Simulation summary

crystal & symmetry & theory & largest electrons' part of the Pockels coefficient [pm/V] \\
\hline
Mg2AsPO7 & Cm & r²SCAN & 0.22 \\